| compound | space group | functional | result |
|---|---|---|---|
| CsTiBr4 | C2/c, monoclinic | r2SCAN+U+rVV10 | site moments (Ti) 0.88 μB |
| URu6P4 | P-6m2 | r2SCAN | site moments (U) 1.78 μB |